Computed values

According to r²SCAN, harmonic, orthorhombic K2HI2O6Cl (Pca2_1) has a ratio of the lowest phonon gap's upper edge to its lower (1 if there is no gap) by r2SCAN of 1.05, a top of the phonon spectrum by r2SCAN of 3067 cm⁻¹, a lowest optical phonon at Γ (negative if imaginary) by r2SCAN of 36 cm⁻¹, a mean frequency of I's vibrations by r2SCAN of 187 cm⁻¹, a root-mean-square displacement of I along one axis at 298 K by r2SCAN of 0.111 Å and a root-mean-square displacement of I along one axis at 0 K by r2SCAN of 0.0394 Å.